C11H17NO3S [P-1] | r²SCAN+rVV10 | average QTAIM atomic volume of C: 9.6 Å^3 | average QTAIM atomic volume of H: 6.1 Å^3 | average QTAIM atomic volume of O: 17.1 Å^3 | average QTAIM atomic volume of N: 13.1 Å^3 | average QTAIM atomic volume of S: 5.4 Å^3
Zr2HfMg3N6 [C2/m] | r2SCAN meta-GGA | hafnium electric field gradient (Vzz): 4.94 ×10²¹ V/m² | (Vxx − Vyy)/Vzz at the Hf site: 0.09 | Hf quadrupolar coupling magnitude: 402 MHz | highest Hf NQR frequency: 86.2 MHz | zirconium electric field gradient (Vzz): 2.16 ×10²¹ V/m² | (Vxx − Vyy)/Vzz at the Zr site: 0.07
Cu2CdGeTe2Se2 [C2], Cu vacancy | r²SCAN+rVV10 with HSE06 band edges | acceptor level (0/-1) above Ev: 0.04 eV | acceptor level (0/-1) below Ec: 0.75 eV
BaCo4Sn12 [Im-3] | r2SCAN meta-GGA | (Vxx − Vyy)/Vzz at the Sn site: 0.85